DFT-r2SCAN predicts that Ag2Cr3SbS8 (R-3m) has an average frequency weighted by the Ag partial VDOS of 89 cm-1, an average frequency weighted by the Cr partial VDOS of 229 cm-1, an average frequency weighted by the Sb partial VDOS of 144 cm-1 and an average frequency weighted by the S partial VDOS of 264 cm-1.
r2SCAN+rVV10 predicts that C10H11AuIN3 (P-1) has an E(VB) − E(VB−1) of 0.62 eV.
DFT-r2SCAN predicts that CsRbSe (P4/nmm) has a direction-averaged hole mass m_h (harmonic mean) of 1.527 m_0.
r2SCAN-L gives ordered Rb0.5Na0.5PbSb0.75As0.25 (Cm) (remark: doubtful: it includes the strain energy of another functional's geometry) a formation enthalpy of -0.4 eV atom⁻¹.
DFT-r2SCAN predicts that Mg5Sb4 (Cmce) has a R at λ = 450 nm of 50 %, a R at λ = 550 nm of 48 %, a R at λ = 633 nm of 48 % and a R at λ = 650 nm of 48 %.
r2SCAN+rVV10 gives amorphous Si92H8 at 2.207 g/cm³ (remark: a learned potential made the glass) a harmonic phonon specific heat at 500 K of 0.861 J/(g K) and a harmonic phonon specific heat at 600 K of 0.885 J/(g K).
PET-OMat-S (machine-learned potential) gives K3NaSiCN4 (Cm) a formation enthalpy of -0.3 eV atom⁻¹.
DFT-r2SCAN gives YAgO2 (R-3m) a modulus of rigidity of 31 GPa and an elastic modulus (E) of 85 GPa.
r2SCAN+rVV10 gives Li2MgH4 (Pbam) a bulk modulus B_0 of 37 GPa.
DFT-r2SCAN predicts that SrGeIrO6 (P-31c) (at 600 K) has a median speed of the phonons responsible for heat conduction along the easiest heat-flow direction of 2.2 km s⁻¹ and a τ_median of heat carriers along the axis of largest κ of 5.1 ps.
DFT-r2SCAN gives WAlGe (I4mm) a R at λ = 450 nm of 45 %, a R at λ = 550 nm of 39 %, a R at λ = 633 nm of 39 % and a R at λ = 650 nm of 41 %.
DFT-PBEsol gives LiRuF6 (P312) (+1% biaxial strain in the (11-20) plane) a volume per atom of 12 Å³/atom.
r2SCAN+rVV10 predicts that RbLiSiAs2 (C2/m) has a centre of gravity of the occupied As 4p states with respect to the top of the valence band of -2.78 eV.
DFT-r2SCAN predicts that CuGaTeS (Cc) (at 300 K) has a lattice thermal conductivity (k_L) of 8.0 W/mK, a lattice thermal conductivity without isotope scattering of 8.1 W/mK, a κ_ph with boundary scattering for 100 nm grains of 3.4 W/mK, a lattice heat diffusivity of 4.7 mm²/s, a ρc_v of 1.71 MJ/(m³ K) and a heat-capacity-weighted anharmonic linewidth (% of frequency) of 1.9.
r2SCAN+U gives Fr3CoF6 (P-1) a maximum spin moment within an atomic sphere of 3.15 μB.
DFT-r2SCAN gives K3Al(PO4)2 (C2/m) an average Bader volume of K of 17.6 Å3, an average Bader volume of Al of 3.2 Å3, an average Bader volume of P of 2.7 Å3 and an average Bader volume of O of 14.7 Å3.
r2SCAN+rVV10 gives La6Sb2As3Se (C2/m) a volume per atom of 31 Å³/atom.
BEEF-vdW gives Ga5N2P3 (R3m) a calculated E_g of 0.0 eV.
DFT-PBEsol gives the Os4AlSi3(111) surface (P4/mmm) a work function φ of 5.0 eV.
DFT-r2SCAN predicts that Mo2Al13 (P-1) has a closest Al–Al contact distance of 2.55 angstrom and a NN Mo–Al separation of 2.60 angstrom.
DFT-r2SCAN gives the D019 La3Al(0001) surface (top layer La3Al, then La3Al) a work function φ of 3.2 eV.
DFT-r2SCAN gives a defect pair of Ti replacing Si and a missing Si atom in 4H-SiC (remark: Ti_Si–v_Si(+1) can rearrange into a lower defect; Ti_Si–v_Si(0) can rearrange into a lower defect; Ti_Si–v_Si can rearrange into a lower defect) a (0/+1) defect level above the top of the valence band of -0.18 eV.
DFT-r2SCAN gives NiAs-type CuSn (at 300 K) (remark: metallic, and in good metals electrons carry most of the heat; the lattice part leaves out scattering by electrons, so may be too high) a Wiedemann–Franz estimate of κ_e at T = 300 K of 120 W/mK, a lattice thermal conductivity along the a axis of 4.2 W/mK, a lattice thermal conductivity along [010] of 4.2 W/mK and a c-axis lattice thermal conductivity of 5.0 W/mK.
DFT-HSE06 predicts that InCrF6 (C2/m) has a largest sphere-integrated Cr moment magnitude of 2.42 μB.
r2SCAN+U gives PbMnO(BO3) (Pnma) a number of electrons in occupied 6s states per Pb atom of 1.8, a centre of gravity of the occupied Pb 6s states with respect to the top of the valence band of -6.78 eV, a number of electrons in occupied 6p states per Pb atom of 0.9, a centre of gravity of the occupied Pb 6p states with respect to the top of the valence band of -4.27 eV, a number of electrons in occupied 3d states per Mn atom of 4.9 and a centre of gravity of the occupied Mn 3d states with respect to the top of the valence band of -4.21 eV.
DFT-r2SCAN gives VCr3Rh12 (P4/mmm) a calculated E_g of 0.0 eV.
r2SCAN+rVV10 predicts that Na2TlGdI6 (C2) has a magnetization of 0.20 T.
r2SCAN+rVV10 predicts that Ba2Bi2S5 (C2/m) (at 300 K) has a third-order force as a percentage of the second-order force for classical thermal displacements of 21, a four-phonon percentage of the total scattering rate of heat-carrying phonons of 14 and a coherence contribution to lattice thermal conductivity in percent of 23.
HSE06+SOC gives positive charge carriers (holes) in Y2SiO5 (Pnma) a maximum power factor per unit relaxation time (PF/τ) at 300 K of 23 ×10¹⁰ W/(m K² s), a maximum power factor per unit relaxation time (PF/τ) at 600 K of 33 ×10¹⁰ W/(m K² s) and a maximum power factor per unit relaxation time (PF/τ) at 900 K of 37 ×10¹⁰ W/(m K² s).
r2SCAN+U predicts that Rb2ZnCoF6 (Fm-3m) has a volume per atom of 14 Å³/atom.
DFT-r2SCAN gives BeSO4 (I-4) a modulus of rigidity of 37 GPa and an elastic modulus (E) of 83 GPa.
SevenNet-0 (machine-learned potential) gives a neutral Zn-on-As antisite (4-fold site) in Ba2Pd4ZnAs3 (P-4m2) (30-atom cell, from the pure elements) a formation energy E_f of 0.4 eV.